| compound | symmetry | case | theory | orientation-averaged phonon thermal conductivity at 300 K from the Boltzmann transport equation using r²SCAN and a modified mass for one element [W/m·K] | largest principal value of the r2SCAN BTE lattice thermal conductivity tensor at 300 K with the mass of one element artificially altered [W/m·K] | lowest directional κ_L at 300 K (r2SCAN, phonon BTE, mass of one element altered) [W/m·K] | ratio of κ_ph along the most conductive direction to that along the least conductive at 300 K with one element assigned a different mass (Boltzmann transport, r²SCAN meta-GGA) | κ_lat (avg., isotopically pure, 300 K, r2SCAN-BTE, mass of one element modified) [W/m·K] | mean relative phonon linewidth at 300 K (BTE, r2SCAN, one element's mass changed) [%] |
|---|---|---|---|---|---|---|---|---|---|
| ordered Hg0.2Cd0.8Te | R3m, rhombohedral | temperature: 300, mass of: Hg, mass: 112.4 | Boltzmann equation in r²SCAN+rVV10, with Hg's mass set to 112.4 | 1.75 | 1.82 | 1.61 | 1.13 | 1.76 | 4.88 |
| HgBeTe2 | I-42d, tetragonal | temperature: 300, grain: 20, mass of: Hg, mass: 24.3 | Boltzmann equation in r²SCAN, with Hg's mass set to 24.3 | 5.33 | 5.55 | 4.88 | 1.14 | 5.50 | 2.70 |